DFT results

compound  space group  system  theory  remark  result
Ba2Pd6AgB  R-3m  -  r2SCAN  -  ωp 2.65 eV; Fermi-surface rms average of vF 5.08 ×10⁵ m/s; ρλ 37.5 ×10⁻¹⁶ Ω m²; minimum unscreened plasma frequency 2.52 eV; plasma frequency along the direction where it is highest 2.72 eV; product of bulk resistivity and mean free path (ρ0λ) along the optimal axis 37.4 ×10⁻¹⁶ Ω m²
ScZr2Ni4Si4  Immm  (001) surface, ending in Zr over 2 Ni  r2SCAN  -  work function Φ 3.28 eV
C₁₀H₃₀N₄NiO₆  P-1, no. 2  -  r2SCAN+rVV10  -  elastic stiffness constant C45 -0.4 GPa; elastic stiffness constant C46 -0.4 GPa; elastic stiffness constant C56 1.9 GPa
stillwellite-type BaBPO₅  -  -  r2SCAN  signs depend on the cell's orientation  electro-optic tensor element r11 0.31 pm/V; electro-optic tensor element r41 0.28 pm/V